Task: estimate the r2SCAN+rVV10 with HSE06 band edges result for In vacancy in InAlSb2 (space group P-4m2).
Answer: zero-phonon transition energy for hole capture by the q = -3 defect 0.81 eV, reorganisation energy λ for hole capture by a centre of charge -3 0.10 eV, average phonon energy for hole capture in charge state -3 20 meV, Huang–Rhys factor S (lower bound, hole capture, q = -3) 4.9, classical barrier height E$_b$ for nonradiative h⁺ capture at q = -3 1.27 eV and emission maximum assuming radiative hole capture by a center of charge -3 0.71 eV

Task: estimate the r2SCAN with HSE06 band edges result for a vacant lithium site in lithium orthoantimonate (Li$_3$SbO$_4$) (space group No. 13) (2f position, fractional coordinates 0.5, 0.89, 0.25) (remark: further charges may be stable).
Answer: zero-phonon transition energy for electron capture by the q = 0 defect 3.48 eV, reorganisation energy λ for electron capture by a centre of charge 0 1.39 eV, average vibrational quantum for electron capture by a centre of charge 0 63 meV, lower bound on the Huang–Rhys factor S for electron capture in charge state 0 22.3, classical barrier for nonradiative electron capture in the 0 charge state 0.78 eV and PL peak position for radiative electron capture by the 0 charge state 2.09 eV

Q: What does r2SCAN with HSE06 band edges give for Sn on Bi's site in BiScO3 (space group R3c)?
A: The zero-phonon transition energy for electron capture by the q = 0 defect is 2.25 eV, the reorganisation energy λ for electron capture by a centre of charge 0 is 1.18 eV, the average vibrational quantum for electron capture by a centre of charge 0 is 48 meV, the lower bound on the Huang–Rhys factor S for electron capture in charge state 0 is 24.8 and the PL peak position for radiative electron capture by the 0 charge state is 1.07 eV.

Q: What does r2SCAN with HSE06 band edges give for the hydrogen interstitial in MoLa$_2$O$_6$ (space group No. 142)?
A: The zero-phonon transition energy for hole capture by the q = 0 defect is 2.99 eV, the reorganisation energy λ for hole capture by a centre of charge 0 is 0.92 eV, the average phonon energy for hole capture in charge state 0 is 77 meV, the Huang–Rhys factor S (lower bound, hole capture, q = 0) is 12.0, the classical barrier height E$_b$ for nonradiative h⁺ capture at q = 0 is 1.15 eV and the emission maximum assuming radiative hole capture by a center of charge 0 is 2.06 eV.

Task: estimate the r2SCAN with HSE06 band edges result for a vacant aluminum site in strontium thioaluminate (SrAl$_2$S$_4$) (space group No. 70) (32h site at (0.08, 0.3, 0.25)) (remark: further charges may be stable).
Answer: zero-phonon transition energy for electron capture by the q = -2 defect 1.85 eV, reorganisation energy λ for electron capture by a centre of charge -2 0.80 eV, average vibrational quantum for electron capture by a centre of charge -2 34 meV, lower bound on the Huang–Rhys factor S for electron capture in charge state -2 23.8, classical barrier for nonradiative electron capture in the -2 charge state 0.34 eV and PL peak position for radiative electron capture by the -2 charge state 1.04 eV

Task: estimate the r2SCAN with HSE06 band edges result for N on O's site in Ca3WO6 (space group P21/c) (site 4e at 0.26 0.73 0.43).
Answer: zero-phonon transition energy for electron capture by the q = 0 defect 2.78 eV, reorganisation energy λ for electron capture by a centre of charge 0 1.55 eV, average vibrational quantum for electron capture by a centre of charge 0 52 meV, lower bound on the Huang–Rhys factor S for electron capture in charge state 0 29.7, classical barrier for nonradiative electron capture in the 0 charge state 0.25 eV and PL peak position for radiative electron capture by the 0 charge state 1.23 eV

Q: What does r2SCAN with HSE06 band edges give for a beryllium dopant on a boron site in Na$_8$CsB$_{21}$O$_{36}$ (space group No. 82) (Wyckoff site 2c, atomic coordinates 0, 0.5, 0.25) (remark: further charges may be stable)?
A: The zero-phonon transition energy for electron capture by the q = 0 defect is 4.44 eV, the reorganisation energy λ for electron capture by a centre of charge 0 is 1.53 eV, the average vibrational quantum for electron capture by a centre of charge 0 is 116 meV, the classical barrier for nonradiative electron capture in the 0 charge state is 1.39 eV, the PL peak position for radiative electron capture by the 0 charge state is 2.91 eV and the full width at half maximum of the emission band at 300 K for electron capture at charge 0 is 1.00 eV.

Q: What does r2SCAN with HSE06 band edges give for a potassium dopant on a barium site in TaBa$_3$NaO$_6$ (space group No. 167)?
A: The zero-phonon transition energy for electron capture by the q = 0 defect is 3.93 eV, the reorganisation energy λ for electron capture by a centre of charge 0 is 1.22 eV, the average vibrational quantum for electron capture by a centre of charge 0 is 47 meV, the lower bound on the Huang–Rhys factor S for electron capture in charge state 0 is 25.9, the classical barrier for nonradiative electron capture in the 0 charge state is 1.50 eV and the PL peak position for radiative electron capture by the 0 charge state is 2.71 eV.